C18H18Eu2N2O22 [P-1]; r2SCAN+rVV10; C11 29.6 GPa; C12 15.7 GPa; C13 22.3 GPa; C22 102 GPa; C23 12.6 GPa; C33 54.3 GPa
RhGeTe [P21/c]; a learned potential, on a structure that the potential relaxed and DFT didn't; MLIP-relaxed volume (no DFT relaxation) 19.55 Å³/atom; MLIP formation energy (MLIP-relaxed structure, no DFT relaxation) -0.558 eV per atom; energy relative to competing phases from a machine-learning potential, on a geometry optimized with the potential but not with DFT 8 meV atom⁻¹
Cu2SiTe3 [Cc], (11-1) surface, ending in 2 Te over CuSi, from the bulk band edges; r2SCAN+rVV10; E_vac − E_CBM 4.2 eV
NaGe3P3 [Pmc21]; r²SCAN; proportion of the positive part of the thermal expansion coefficient α at 300 K cancelled by phonons with Grüneisen parameter γ < 0, from the r2SCAN functional 0.00 %; mean linear thermal expansion coefficient at 300 K within the full quasi-harmonic approximation (r2SCAN) 15.3 10⁻⁶/K; r2SCAN linear thermal expansion coefficient (LTEC) along the direction of maximum expansion at 300 K 19.8 10⁻⁶/K; minimum principal CTE α_min at 300 K (r2SCAN) 6.9 10⁻⁶/K; lowest axial thermal expansivity at 300 K from DFT with the r2SCAN functional 6.9 10⁻⁶/K
iron oxyfluoride (FeOF) [P21/c]; r2SCAN+U; hole effective mass at 8 degrees from the direction perpendicular to the ab plane 1.2 m_e; b-axis hole effective mass 3.3 m_e; effective hole mass along a direction 8° from the a axis 12 m_e
a-B39C61 (at.%, ρ = 3.122 g/cm³); r2SCAN+rVV10 (remark: a learned potential made the glass; the glass is under strong stress; this method failed its lab check; its conductivities tend to be low); kAF (T = 100 K) 0.462 W/m-K; kAF (T = 150 K) 0.912 W/m-K; kAF (T = 200 K) 1.37 W/m-K; kAF (T = 250 K) 1.78 W/m-K; kAF (T = 400 K) 2.64 W/m-K; kAF (T = 500 K) 2.97 W/m-K
LiTl2MnBr6 [P21/c]; r2SCAN+U+rVV10; normalized first moment of the occupied Br 4p projected density of states about the VBM -1.85 eV
Tb3Os [Pnma]; r²SCAN; product of resistivity and electron mean free path along the least favourable axis 34.8 ×10⁻¹⁶ Ω m²